First-principles data

compound & space group & method & remark & magnetic moment [μB per formula unit] \\
\hline
Lu5Ir4Ge10 & P4/mbm, #127 & DFT-r2SCAN & - & 0.00 \\
BaCoZn2Ga & P4/mmm, #123 & DFT-r2SCAN & - & 0.00 \\
MnFeGe2 & Cmmm, #65 & BEEF-vdW & other calculations of this phase find no net moment & 0.66 \\
TlI & Fm-3m & DFT-r2SCAN & - & 0.00 \\
LiAgGa2Te4 & I-4, #82 & DFT-r2SCAN & - & 0.00 \\
Co2Al2Cu3 & I4mm, #107 & DFT-PBEsol & another spin order may be lower & 1.59 \\
Th3SnGe & Cmmm, #65 & DFT-r2SCAN & - & 0.00 \\
Ba3Mn2O8 (barium hypomanganate) & R-3m, #166 & r2SCAN+rVV10 & - & 0.00 \\
SrMo4O12 & Im-3m & r2SCAN+U & - & 0.5 \\
AgBi4Cu3W8O32 & P-1, #2 & DFT-HSE06 & - & 0.00 \\
BaPtZn2 & Cmcm, #63 & DFT-r2SCAN & - & 0.00 \\
Hf4MnCu & P4/mmm, #123 & DFT-r2SCAN & doubtful: the run may have ended in a false, metastable or unconverged electronic or spin state & 0.01 \\
Y2Si3O3N4 & P21, #4 & DFT-r2SCAN & - & 0.00 \\
PtPdNi5 & Imm2 & DFT-PBEsol & another spin order may be lower & 3.94 \\
Co2CuAl & P4/mmm, #123 & WC & another spin order may be lower & 1.22 \\
Cu3CdSbS5 & P-4, #81 & r2SCAN+rVV10 & - & 0.00 \\
Sc2In3UTe6 & C2/m, #12 & r2SCAN+rVV10 & - & 3.01 \\
Co3Au & Pccm, #49 & DFT-r2SCAN & - & 5.81 \\
Rb5Ni4O9 & Imm2 & DFT-r2SCAN & the magnetic order is undecided & 5.00 \\
Hf8Si5P4S & Cmcm, #63 & DFT-r2SCAN & - & 0.00 \\
Sr3BiN & Pm-3m, #221 & DFT-r2SCAN & - & 0.00 \\
YScBr3 & C2/m, #12 & HSE06+D3 & - & 0.00 \\
Th5Sn4 & P63/mcm, #193 & DFT-r2SCAN & - & 0.00 \\
La4Nd2O9 & P-3m1 & DFT-r2SCAN & 4f moments left out & 0.00 \\